CsRb₂ReO₄ (P4̄2c) by PBEsol (remark: doubtful) → hole mass (harmonic mean over directions) 3.437 m_e
LiIrTe₂ (R3̄m) by r2SCAN+D3(BJ) → hole mass (harmonic mean over directions) 0.564 m_e